Sc4Ga2CN [P-3m1] was studied in HSE06, where its calculated Eg equals 0.0 eV.